BaPdGe3 (space group I4mm) | PBE | ΔEf: -0.58 eV/atom
orthorhombic RbAc2CuTeS3 (space group Cmcm, no. 63) | r2SCAN | ΔEf: -1.80 eV/atom
VFe2Al (space group Fm-3m) | LDA | ΔEf: -0.52 eV/atom
orthorhombic LaTaO4 (space group Cmcm, no. 63) | PBE | ΔEf: -3.21 eV/atom
Ba3InO4Cl (space group P-43m) | r2SCAN | ΔEf: -2.41 eV/atom
cubic NiCl (space group Fm-3m, no. 225) | SevenNet-0 (machine-learned potential) | ΔEf: 0.03 eV/atom
monoclinic La5YF18 (space group C2, no. 5) | r2SCAN | ΔEf: -4.49 eV/atom
tetragonal Hf2Bi (space group I4/mmm, no. 139) | r2SCAN+rVV10 | ΔEf: -0.16 eV/atom
CdInGaTe4 (space group I-4) | r2SCAN+rVV10 (remark: doubtful: it includes the strain energy of another functional's geometry) | ΔEf: -0.45 eV/atom
tetragonal Li2PbSn2 (space group I4mm, no. 107) | r2SCAN | ΔEf: -0.19 eV/atom
ScRh3B (space group Pm) | r2SCAN | ΔEf: -0.72 eV/atom
rhombohedral NaInSeS (space group R3m, no. 160) | r2SCAN | ΔEf: -1.05 eV/atom